Calculated properties

When SrCu$_{2}$F$_{6}$ in P2$_{1}$/c is calculated with r²SCAN, the net magnetic moment is 0.00 μB/formula unit. When TaCr2C2P in P63/mmc is calculated with PBEsol, the net magnetic moment is 0.00 μB/formula unit. We ran r²SCAN on Ce$_{3}$Pb$_{3}$Sn$_{4}$ in Cmmm and found that its net magnetic moment is 1.13 μB/formula unit. When BiPuO$_{4}$ in R$\bar{3}$m is calculated with HSE06, the net magnetic moment is 3.0 μB/formula unit. When C$_{2}$H$_{18}$CoN$_{2}$O$_{12}$S$_{2}$ in P$\bar{1}$ is calculated with r²SCAN+U+rVV10, the net magnetic moment is 3.00 μB/formula unit. When Mg$_{2}$NiCr$_{3}$S$_{8}$ in R$\bar{3}$m is calculated with r²SCAN, the net magnetic moment is 8.00 μB/formula unit. When Sc$_{4}$TlAl in P$\bar{6}$m2 is calculated with PBEsol (remark: the magnetic order is undecided), the net magnetic moment is 0.81 μB/formula unit. When Ca$_{3}$Ni$_{2}$O$_{6}$ in R$\bar{3}$c is calculated with r²SCAN, the net magnetic moment is 1.99 μB/formula unit. We ran r²SCAN on Ta$_{3}$Co$_{2}$Be in Fd$\bar{3}$m and found that its net magnetic moment is 0.00 μB/formula unit. We ran r²SCAN on ReMnRh$_{6}$ in P4/mmm and found that its net magnetic moment is 0.00 μB/formula unit. We ran SCAN on MgMnS$_{2}$ in Cm (remark: not the ground state) and found that its net magnetic moment is 5.0 μB/formula unit. We ran r²SCAN+D4 on C$_{2}$H$_{6}$S$_{2}$ in P2$_{1}$/c and found that its net magnetic moment is 0.00 μB/formula unit. When Pd7Au in Fm-3m is calculated with r²SCAN, the net magnetic moment is 2.21 μB/formula unit. When KCoO2 in I-42d is calculated with HSE06, the net magnetic moment is 0.00 μB/formula unit. We ran HISS on 1T-VS2 in P-3m1 and found that its net magnetic moment is 1.00 μB/formula unit. We ran r²SCAN on Y$_{2}$Ti$_{4}$Co$_{3}$N$_{3}$ in C2/c and found that its net magnetic moment is 0.00 μB/formula unit. When Rb$_{5}$HoO$_{4}$ in Pmmn is calculated with r²SCAN+rVV10 (remark: 4f moments left out), the net magnetic moment is 0.00 μB/formula unit. When Tl2CaS4 in R-3m is calculated with HSE06+D3, the net magnetic moment is 0.00 μB/formula unit. When Cs2NiC2 in P-3m1 is calculated with r²SCAN+rVV10, the net magnetic moment is 0.00 μB/formula unit. We ran r²SCAN on Ba$_{2}$PbZrO$_{6}$ in R32 and found that its net magnetic moment is 0.00 μB/formula unit. We ran r²SCAN on Si3N4 in Pnma and found that its net magnetic moment is 0.00 μB/formula unit. When NaOH·H$_{2}$O in Pbca is calculated with r²SCAN+rVV10, the net magnetic moment is 0.00 μB/formula unit. When Li$_{3}$AcBi$_{2}$ in P$\bar{3}$m1 is calculated with r²SCAN+rVV10, the net magnetic moment is 0.00 μB/formula unit. We ran r²SCAN on CeGdS$_{3}$ in Pnma and found that its net magnetic moment is 1.0 μB/formula unit.